First-principles data

Crystal	Symmetry	Case	Theory	Result
V2PaTl3Se6	C2/m	-	r2SCAN+rVV10	separation of the two highest valence bands in the VBM spin channel 0.00 eV
AgCuCdSiS4	I-4	-	r²SCAN	average linear thermal expansion coefficient at 100 K 3.5 ppm/K; average linear thermal expansion coefficient at 200 K 6.8 ppm/K; average linear thermal expansion coefficient at 300 K 8.0 ppm/K; average linear thermal expansion coefficient at 400 K 8.6 ppm/K; average linear thermal expansion coefficient at 500 K 8.8 ppm/K; average linear thermal expansion coefficient at 700 K 9.1 ppm/K
Fe3Sc	R-3m	-	PBEsol	compression modulus 166 GPa
TiC (titanium carbide)	P-6m2	-	RPA@r2SCAN	ΔE relative to the B1 phase 705.6 meV/atom
RuCaN3	P2/m	-	r²SCAN	worst-axis resistivity scaling figure of merit ρ0 × λ 35.9 ×10⁻¹⁶ Ω m²
TiZr2As4	R-3m	spin polarisation off	r2SCAN+rVV10	formation energy -0.87 eV atom⁻¹
CdAg2GeS4	Pna21	-	r²SCAN	nearest-neighbour Ge–S distance 2.22 Å; nearest-neighbour Ag–S distance 2.52 Å; nearest-neighbour Cd–S distance 2.53 Å
MgCN2 (magnesium cyanamide)	R-3m	-	r²SCAN	mean Bader charge on magnesium atoms 1.75 e; mean Bader charge on carbon atoms 1.80 e; mean Bader charge on nitrogen atoms -1.78 e
I4/mmm In(110) on Pm-3m FeRh(100)	-	-	r2SCAN+rVV10	work of interfacial separation 3.41 J/m²; shortest distance across the interface 2.68 Å; work function difference (In minus FeRh) -0.268 eV
(011) Cu47PdGe6 surface	P1	-	r²SCAN	surface energy γ 1.40 J/m²
ThCsSe2Cl	P21/m	-	HSE06	calculated VBM–CBM gap 3.13 eV
Zn4Au3	Immm	-	r²SCAN	plasma energy ħω_p 8.04 eV; root-mean-square Fermi velocity 12.6 ×10⁵ m/s; ρ0 × λ 10.0 ×10⁻¹⁶ Ω m²; minimum plasma frequency 6.87 eV; maximum plasma frequency 8.63 eV; figure of merit ρλ along the optimal transport axis 9.08 ×10⁻¹⁶ Ω m²
F-43m GaSb(100) on Amm2 BaTiO3(100)	-	-	r2SCAN+rVV10	work of interfacial separation 0.787 J/m²; shortest distance across the interface 1.98 Å; interface dipole 0.594 eV
Ca4Bi2O (001) (I4/mmm)/Ca4As2O (001) (I4/mmm) stack	-	-	r2SCAN+rVV10 with HSE06 band edges	valence band offset of Ca4Bi2O with respect to Ca4As2O 1.76 eV; conduction band offset of Ca4Bi2O with respect to Ca4As2O 0.826 eV
Ni9Hf2Sb	P4/mmm	-	r²SCAN	total DOS at the Fermi energy calculated with SOC 0.33 per eV per atom
MgSbO3	R3	-	Boltzmann equation in r2SCAN	average phonon broadening relative to mode frequency at 300 K from the BTE with the r2SCAN functional 22.00 %